We ran HSE06+BSE on monoclinic ordered Al₀.₅Ga₀.₅NbO₄ (Cm) and found that its E_b^exc of the direct-exciton ground state is 1.235 eV, its spectral position of the lowest-energy bright exciton is 4.348 eV and its index of refraction at 589 nm (excitons included) is 2.065.
When cubic ZnSnF₆ (Fm-3m) is calculated with HSE06+BSE, the E_b^exc of the direct-exciton ground state is 1.179 eV and the index of refraction at 589 nm (excitons included) is 1.502.
When rhombohedral KCl₃ (R-3m) is calculated with G0W0+BSE, the E_b^exc of the direct-exciton ground state is 3.659 eV and the spectral position of the lowest-energy bright exciton is 4.885 eV.
When trigonal MgHfN₂ (P3m1) (-1% biaxial strain parallel to (11-20)) is calculated with HSE06+BSE, the E_b^exc of the direct-exciton ground state is 0.456 eV, the spectral position of the lowest-energy bright exciton is 3.915 eV and the index of refraction at 589 nm (excitons included) is 2.736.
We ran HSE06+BSE on KN3 (R-3m) (+2.25% shear strain between [1-100] and [11-20]) and found that its E_b^exc of the direct-exciton ground state is 4.081 eV and its spectral position of the lowest-energy bright exciton is 4.500 eV.
When orthorhombic SrO₂ (Pnma) (+1.5% biaxial strain in (010), no Poisson relaxation) is calculated with HSE06+BSE, the E_b^exc of the direct-exciton ground state is 2.764 eV.
We ran G0W0+BSE on MgO (R-3m) and found that its E_b^exc of the direct-exciton ground state is 0.803 eV, its spectral position of the lowest-energy bright exciton is 6.175 eV and its index of refraction at 589 nm (excitons included) is 1.690. In experiments on MgO (Fm-3m), the exciton binding energy is 80 meV. In experiments on MgO (periclase, Fm-3m), the refractive index is 1.74 (visible light).
When Cs2NaLi3F6 (C2) is calculated with HSE06+BSE, the E_b^exc of the direct-exciton ground state is 1.585 eV, the spectral position of the lowest-energy bright exciton is 7.325 eV and the index of refraction at 589 nm (excitons included) is 1.600.
When monoclinic AlNbO4 (C2/m) (+3% uniaxial strain along [010], other dimensions held) is calculated with HSE06+BSE, the E_b^exc of the direct-exciton ground state is 1.131 eV, the spectral position of the lowest-energy bright exciton is 4.303 eV and the index of refraction at 589 nm (excitons included) is 2.094.
When CH4N2Se (P21/c) is calculated with HSE06+BSE, the E_b^exc of the direct-exciton ground state is 1.832 eV and the index of refraction at 589 nm (excitons included) is 1.854.
We ran G0W0+BSE on triclinic C₂H₆N₁₀O₂ (P-1) (P = 4.5 GPa) and found that its E_b^exc of the direct-exciton ground state is 1.279 eV, its spectral position of the lowest-energy bright exciton is 4.969 eV and its index of refraction at 589 nm (excitons included) is 1.854.
We ran HSE06+BSE on rhombohedral CdCN₂ (R-3m) (under +2.4% shear between [11-20] and [0001]) and found that its E_b^exc of the direct-exciton ground state is 0.448 eV and its index of refraction at 589 nm (excitons included) is 2.172.